Computed values

Compound	Space group	Functional	Result
In$_2$PdMg$_5$	I4/mmm	r²SCAN	4d-projected electron count per Pd site in the occupied bands 9.6; occupied Pd 4d band center relative to the Fermi level -3.09 eV; 5s-projected electron count per In site in the occupied bands 1.4; occupied In 5s band center relative to the Fermi level -5.57 eV; 5p-projected electron count per In site in the occupied bands 2.9; occupied In 5p band center relative to the Fermi level -3.12 eV
CdTeF$_6$	R-3	r²SCAN	2p-projected electron count per F site in the occupied bands 5.7; barycentre of the filled part of the F 2p band referenced to the valence band edge E$_v$ -3.94 eV
GaIrLaCa	Amm2	r²SCAN	5d-projected electron count per La site in the occupied bands 2.3; occupied La 5d band center relative to the Fermi level -2.27 eV; 4f-projected electron count per La site in the occupied bands 0.2; occupied La 4f band center relative to the Fermi level -1.74 eV; 5d-projected electron count per Ir site in the occupied bands 8.1; occupied Ir 5d band center relative to the Fermi level -2.44 eV
PdAgZn6	P-6m2	r²SCAN	4d-projected electron count per Pd site in the occupied bands 9.6; occupied Pd 4d band center relative to the Fermi level -3.44 eV; 4d-projected electron count per Ag site in the occupied bands 9.8; occupied Ag 4d band center relative to the Fermi level -5.74 eV; 3d-projected electron count per Zn site in the occupied bands 10; occupied Zn 3d band center relative to the Fermi level -7.83 eV
PtZn$_2$Br$_8$	C2/m	r2SCAN+rVV10	3d-projected electron count per Zn site in the occupied bands 10; barycentre of the filled part of the Zn 3d band referenced to the valence band edge E$_v$ -5.86 eV; 5d-projected electron count per Pt site in the occupied bands 8.3; barycentre of the filled part of the Pt 5d band referenced to the valence band edge E$_v$ -3.55 eV; 4p-projected electron count per Br site in the occupied bands 5.4; barycentre of the filled part of the Br 4p band referenced to the valence band edge E$_v$ -1.98 eV
AgIr$_2$B$_2$	I4/mmm	r²SCAN	5d-projected electron count per Ir site in the occupied bands 7.9; occupied Ir 5d band center relative to the Fermi level -3.52 eV; 4d-projected electron count per Ag site in the occupied bands 9.8; occupied Ag 4d band center relative to the Fermi level -4.60 eV; 2p-projected electron count per B site in the occupied bands 2.3; occupied B 2p band center relative to the Fermi level -5.85 eV
NaFe$_2$HP$_2$O$_8$	P-1	r2SCAN+U	2p-projected electron count per O site in the occupied bands 5.1; barycentre of the filled part of the O 2p band referenced to the valence band edge E$_v$ -4.67 eV
Ba5Rh2Ag	I4/mcm	r²SCAN	5p-projected electron count per Ba site in the occupied bands 6.0; occupied Ba 5p band center relative to the Fermi level -14.05 eV; 4d-projected electron count per Rh site in the occupied bands 9.0; occupied Rh 4d band center relative to the Fermi level -1.66 eV; 4d-projected electron count per Ag site in the occupied bands 9.9; occupied Ag 4d band center relative to the Fermi level -4.75 eV
BaSi$_6$	Im-3m	r²SCAN	5p-projected electron count per Ba site in the occupied bands 6.0; occupied Ba 5p band center relative to the Fermi level -14.87 eV; 3p-projected electron count per Si site in the occupied bands 2.9; occupied Si 3p band center relative to the Fermi level -4.52 eV
CsAg2NbBr8	P-1	r2SCAN+rVV10	5p-projected electron count per Cs site in the occupied bands 6.0; barycentre of the filled part of the Cs 5p band referenced to the valence band edge E$_v$ -7.79 eV; 4d-projected electron count per Ag site in the occupied bands 9.9; barycentre of the filled part of the Ag 4d band referenced to the valence band edge E$_v$ -2.74 eV; 4d-projected electron count per Nb site in the occupied bands 3.6; 4p-projected electron count per Br site in the occupied bands 5.4
Ag$_2$FeLa$_8$	C2/m	r²SCAN	5d-projected electron count per La site in the occupied bands 2.3; occupied La 5d band center relative to the Fermi level -1.16 eV; 4f-projected electron count per La site in the occupied bands 0.1; occupied La 4f band center relative to the Fermi level -0.86 eV; 3d-projected electron count per Fe site in the occupied bands 6.6; occupied Fe 3d band center relative to the Fermi level -2.29 eV
SnAu$_2$AgBa	I-4m2	r²SCAN	5s-projected electron count per Sn site in the occupied bands 1.7; occupied Sn 5s band center relative to the Fermi level -7.18 eV; 5p-projected electron count per Sn site in the occupied bands 3.2; occupied Sn 5p band center relative to the Fermi level -2.83 eV
IrY$_5$Te$_4$	I4/mmm	r2SCAN+rVV10	5p-projected electron count per Te site in the occupied bands 4.5; occupied Te 5p band center relative to the Fermi level -4.11 eV
NiP2O6	C2/c	r2SCAN+U	3d-projected electron count per Ni site in the occupied bands 8.2; barycentre of the filled part of the Ni 3d band referenced to the valence band edge E$_v$ -1.95 eV; 3p-projected electron count per P site in the occupied bands 1.1; barycentre of the filled part of the P 3p band referenced to the valence band edge E$_v$ -6.27 eV; 2p-projected electron count per O site in the occupied bands 5.1; barycentre of the filled part of the O 2p band referenced to the valence band edge E$_v$ -3.46 eV
NbMo2	Fmmm	r²SCAN	4d-projected electron count per Nb site in the occupied bands 4.2; occupied Nb 4d band center relative to the Fermi level -2.12 eV; 4d-projected electron count per Mo site in the occupied bands 5.2; occupied Mo 4d band center relative to the Fermi level -2.53 eV
perovskite EuLiH$_3$	-	r²SCAN	5d-projected electron count per Eu site in the occupied bands 1.5; occupied Eu 5d band center relative to the Fermi level -4.57 eV; 4f-projected electron count per Eu site in the occupied bands 6.9; occupied Eu 4f band center relative to the Fermi level -0.38 eV; 1s-projected electron count per H site in the occupied bands 1.3; occupied H 1s band center relative to the Fermi level -4.68 eV
CrFe$_2$Se$_4$	Cm	r²SCAN	3d-projected electron count per Fe site in the occupied bands 6.3; barycentre of the filled part of the Fe 3d band referenced to the valence band edge E$_v$ -3.84 eV; 3d-projected electron count per Cr site in the occupied bands 4.8; barycentre of the filled part of the Cr 3d band referenced to the valence band edge E$_v$ -2.44 eV; 4p-projected electron count per Se site in the occupied bands 4.7; barycentre of the filled part of the Se 4p band referenced to the valence band edge E$_v$ -3.31 eV
TiSbS$_2$	R-3m	r²SCAN	3p-projected electron count per S site in the occupied bands 4.6; occupied S 3p band center relative to the Fermi level -4.11 eV
Al$_6$GaSc	Cmmm	r²SCAN	3d-projected electron count per Sc site in the occupied bands 2.2; occupied Sc 3d band center relative to the Fermi level -1.99 eV; 4s-projected electron count per Ga site in the occupied bands 1.1; occupied Ga 4s band center relative to the Fermi level -6.26 eV; 4p-projected electron count per Ga site in the occupied bands 2.2; occupied Ga 4p band center relative to the Fermi level -4.04 eV
Zn2GeSiP4	I-4	r²SCAN	3d-projected electron count per Zn site in the occupied bands 10; barycentre of the filled part of the Zn 3d band referenced to the valence band edge E$_v$ -6.84 eV; 4s-projected electron count per Ge site in the occupied bands 1.3; barycentre of the filled part of the Ge 4s band referenced to the valence band edge E$_v$ -9.93 eV; 4p-projected electron count per Ge site in the occupied bands 2.4; 3p-projected electron count per Si site in the occupied bands 2.4
RbNpS2	R-3m	r2SCAN+rVV10	4p-projected electron count per Rb site in the occupied bands 6.0; barycentre of the filled part of the Rb 4p band referenced to the valence band edge E$_v$ -11.98 eV; 6d-projected electron count per Np site in the occupied bands 1.9; 5f-projected electron count per Np site in the occupied bands 4.2; barycentre of the filled part of the Np 5f band referenced to the valence band edge E$_v$ -0.70 eV; 3p-projected electron count per S site in the occupied bands 4.8
IrLa$_3$Sr	Imma	r²SCAN	5d-projected electron count per La site in the occupied bands 2.2; occupied La 5d band center relative to the Fermi level -1.57 eV; 4f-projected electron count per La site in the occupied bands 0.1; occupied La 4f band center relative to the Fermi level -1.99 eV; 5d-projected electron count per Ir site in the occupied bands 7.9; occupied Ir 5d band center relative to the Fermi level -3.05 eV
In (indium metal)	Cmce	r²SCAN	5s-projected electron count per In site in the occupied bands 1.1; occupied In 5s band center relative to the Fermi level -5.36 eV; 5p-projected electron count per In site in the occupied bands 1.9; occupied In 5p band center relative to the Fermi level -3.09 eV
HgH$_2$F$_{14}$As$_2$	P-1	r2SCAN+rVV10	5d-projected electron count per Hg site in the occupied bands 9.9; barycentre of the filled part of the Hg 5d band referenced to the valence band edge E$_v$ -2.88 eV; 4s-projected electron count per As site in the occupied bands 0.6; barycentre of the filled part of the As 4s band referenced to the valence band edge E$_v$ -8.55 eV; 4p-projected electron count per As site in the occupied bands 0.9; barycentre of the filled part of the As 4p band referenced to the valence band edge E$_v$ -4.68 eV